Task: estimate the HSE06 result for orthorhombic BeMgTe2 (Pna21).
Answer: unit-cell volume 441.0 Å³, number of formula units Z 4 and volume per atom 27.56 Å³

Q: What does r2SCAN give for tetragonal MnKBr4 (I41/a)?
A: The unit-cell volume is 826.8 Å³, the number of formula units Z is 4 and the volume per atom is 34.45 Å³.

Q: What does PET-OMAD-S (machine-learned potential) give for tetragonal In2NSb (P-4m2)?
A: The unit-cell volume (4 atoms) is 94.50 Å³.

Q: What does HSE06+D3(BJ) give for trigonal Zr2S3Se (P-3m1)?
A: The unit-cell volume is 264.3 Å³ and the number of atoms in the cell is 12.